Calculated properties

- ZrPdSn [P6₃mc]: MACE-MPA-0 (machine-learned potential) cell volume 122.5 Å³, number of atoms in the cell 6
- TiNbSe [P4/nmm]: DFT-LDA conventional cell volume 103.6 Å³, number of atoms in the cell 6, volume per atom 17.26 Å³
- PtPd [P6₃/mmc]: HISS volume of the conventional unit cell 59.48 Å³, number of atoms in the cell 4
- LiRh₂As [Fm3̄m]: SevenNet-0 (machine-learned potential) volume of the unit cell 209.7 Å³, number of formula units Z 4
- rock-salt YSb [Fm-3m]: DFT-LDA unit cell volume (8 atoms) 222.5 Å³, volume per atom 27.81 Å³
- Pd₆SbTe₂ [I4mm]: r2SCAN+rVV10+SOC volume of the conventional unit cell (Z = 2) 339.3 Å³, volume per atom 18.85 Å³
- BaSr₂Hg₄ [Immm]: PET-OMat-S (machine-learned potential) cell volume 485.0 Å³, number of atoms in the cell 14
- niobium monophosphide [I4₁md]: LAK unit cell volume 130.8 Å³, number of formula units Z 4, volume per atom 16.35 Å³
- TaPt [P4/mmm]: DFT (PBE) unit cell volume 32.88 Å³, number of atoms in the cell 2, volume per atom 16.44 Å³
- dipotassium peroxide [C2/m]: PET-OMat-S+D3(BJ) (machine-learned potential) conventional cell volume (8 atoms) 156.6 Å³
- Sr₂PdHgO₄ [P4/mmm]: DFT (PBEsol) volume of the conventional unit cell (8 atoms) 141.5 Å³, volume per atom 17.69 Å³
- Pb₅(PO₄)₂(P₂O₇) [R3̄m]: r2SCANh volume of the conventional unit cell (hexagonal axes, Z = 3) 1025 Å³